SrYLuF8 in #15 | DFT-HSE06 | unit-cell volume (44 atoms): 580.9 Å³
Zr3O in #148 | DFT-r2SCAN | volume of the unit cell (hexagonal axes, 24 atoms): 432.7 Å³
Pb2(CN2)Cl2 in #12 | DFT-r2SCAN | cell volume (Z = 2): 301.3 Å³
RuIn3 in #136 | rev-vdW-DF2 | cell volume V (16 atoms): 362.1 Å³ | volume per atom: 22.63 Å³
CsHgInI6 in #149 | MS-B86bl | conventional cell volume: 483.1 Å³ | number of atoms in the cell: 9 | volume per atom: 53.68 Å³
Li2TiWO6 in #83 | PET-MAD-S 1.6 (machine-learned potential) | cell volume V: 105.8 Å³ | number of atoms in the cell: 10
Ga3N2As in #119 | DFT-HSE06 | cell volume: 174.8 Å³ | number of atoms in the cell: 12
ordered Hf0.75Zr0.25O2 in #111 | MS2 | volume of the conventional unit cell (12 atoms): 131.7 Å³ | volume per atom: 10.98 Å³